Simulation summary

At the r²SCAN level, CaY$_{3}$ (space group P$\bar{6}$m2) shows a density of 3.61 g cm⁻³. According to r²SCAN+rVV10 shifted to the HSE06 gap, C$_{12}$H$_{8}$O$_{2}$ (space group P2$_{1}$/c) has a static refractive index n(0) of 2.49, an optical permittivity ε$_{opt}$ of 6.18, a birefringence in the long-wavelength limit of 1.705, an optical birefringence at 589 nm of 5.784 and an optical absorption edge at 1 μm⁻¹ (direct transitions only) of 1.85 eV. According to LDA, Sr$_{4}$PdAg$_{3}$ (space group R$\bar{3}$m) has an E$_{f}$ of -0.31 eV per atom. According to HSE06, Cd$_{2}$InPaO$_{6}$ (space group R3) has a calculated smallest direct gap of 3.84 eV, a calculated energy gap including spin-orbit interaction of 3.42 eV and a calculated minimum direct band gap with spin-orbit coupling of 3.82 eV. At the r²SCAN level, AgAlTe$_{2}$ (silver aluminum telluride) (space group I$\bar{4}$2d) (+1.6% equibiaxial strain in (110), other strain components zero) shows a lowest zone-center optical phonon frequency (negative if imaginary) of 34.10 cm-1, a one-third of the trace of the high-frequency dielectric tensor of 7.572 and an orientationally averaged refractive index in the long-wavelength limit of 2.752. According to HSE06, Zn$_{6}$S$_{2}$Te$_{3}$Se (space group P1) (at 2 GPa) has a calculated band-gap energy of 2.30 eV. At the r²SCAN level, Ti2MnFe (space group P4/mmm) shows a titanium 3d density of states at the Fermi energy per eV per titanium atom of 0.31, a manganese 3d density of states at the Fermi energy per eV per manganese atom of 0.97 and an iron 3d density of states at the Fermi energy per eV per iron atom of 0.46. At the r²SCAN level, the Ti$_{2}$GeSe (001) surface (space group Pmma) (remark: on the Ge side of (001), next to Ti) shows an energy barrier for H$_{2}$ dissociation from the molecularly adsorbed state (r²SCAN) of 0.27 eV and an E$_{TS}$ for H$_{2}$ dissociation in r2SCAN of -0.05 eV. At the r²SCAN level, Zn$_{3}$Ga$_{2}$Cr$_{12}$S$_{24}$ (space group I$\bar{4}$m2) shows a hull distance of 0.0 meV/atom, a crystal binding energy relative to isolated atoms of 4.04 eV per atom and a density of 3.85 g cm⁻³. According to PBEsol+SOC, the U$_{2}$Ru$_{2}$Sn (100) surface (space group P4/mbm) (slab thickness = 11.2 Å) has a work function Φ of 3.41 eV. According to GGA-PBEsol, In2GaAlP4 (space group Pm) (-2% uniaxial strain along [010]) has a lowest zone-center optical phonon frequency (negative if imaginary) of 49.81 cm-1. According to r²SCAN, Cr$_{2}$CoNi (space group Pmmm) has a plasma frequency of 3.60 eV, a v$_{F}$,rms of 2.37 ×10⁵ m/s, a ρλ of 9.89 ×10⁻¹⁶ Ω m², a plasma frequency along the direction where it is lowest of 3.31 eV, a maximum plasma frequency of 4.04 eV and a ρ × λ (best axis) of 7.72 ×10⁻¹⁶ Ω m².